Calculated properties

r²SCAN+rVV10 with HSE06 band edges predicts that the P-3m1 Pr2O2S(0001)/P63/mmc MoTe2(0001) heterojunction (remark: 4f levels left out) has a VBO (Pr2O2S − MoTe2) of -0.505 eV and a CBO (Pr2O2S − MoTe2) of 2.16 eV.
DFT (r2SCAN) gives Hf2Co12P7 in P-6 a mean atomic volume of 11.3 Å³ per atom.
r²SCAN+U gives BiCoO(PO4) in P21/c a vibrational Helmholtz energy A_vib at 50 K of 77 meV per atom, a vibrational Helmholtz energy A_vib at 100 K of 75 meV per atom, a vibrational Helmholtz energy A_vib at 200 K of 64 meV per atom, a vibrational Helmholtz energy A_vib at 298 K of 47 meV per atom, a vibrational Helmholtz energy A_vib at 600 K of -40 meV per atom and a vibrational Helmholtz energy A_vib at 1000 K of -209 meV per atom.
r²SCAN+rVV10 predicts that the Pnma BaH2(100)/Pbca ZnSb(100) interface has a W_sep of 1.04 J/m2, a d_min (film–substrate) of 1.71 Å and an interface dipole of -1.01 eV.
DFT-PBEsol predicts that HfPdCo in I4mm has a D(E) averaged from about 0.2 eV below to about 0.2 eV above E_F of 0.952 states/eV per atom, a mean Fermi speed of 2.180 10⁵ m/s, a spin polarization ratio near the Fermi energy of -30.66 %, an arithmetic mean of the Voigt and Reuss shear moduli of 46.96 GPa, an isotropic Young's modulus in the Voigt–Reuss–Hill (VRH) scheme of 129.1 GPa and a c11 of 197.9 GPa.
r²SCAN+rVV10 gives Rb6SnBr8 in R-3 a valence-band separation E_v1 − E_v2 of 0.78 eV.
r²SCAN+U gives Cs2UI5Cl in I4mm a ΔH_f of -1.61 eV atom⁻¹.
DFT (r2SCAN) predicts that substitutional Cu on the Rh site (CuRh) in ZrRhAu in I4mm (1 in 9) has a ΔE_sub of 0.34 eV.
DFT-PBEsol gives Cu3Au-type Ni3In (-2.4% uniaxial strain along [001]) a lowest zone-center optical phonon frequency (negative if imaginary) of 130.7 cm-1.
DFT-PBEsol predicts that Hf2OsIn3 in P63/mmc has a c33 of 261.4 GPa, a c44 of 84.16 GPa, a ν_VRH of 0.299, a longitudinal sound velocity v_l (polycrystalline) of 4.253 km/s, a transverse elastic wave velocity in the polycrystal of 2.276 km/s and a θ_D from elastic constants of 281.2 K.
r²SCAN+rVV10 gives Na4Y3NpSe8 in R-3m an E_hull of 3 meV per atom, a cohesive energy per atom of 4.68 eV atom⁻¹, a ρ of 4.99 g/cm³ and a heat of formation with spin-orbit effects included of -1.913 eV atom⁻¹.
DFT (r2SCAN) predicts that MoGaAl in P1 has a volume-specific absorption cross-section σ_abs/V of a small sphere in H₂O (400–700 nm) of 11 μm²/μm³ and a volume-specific absorption cross-section σ_abs/V of a small sphere in H₂O (700–1350 nm) of 4.2 μm²/μm³.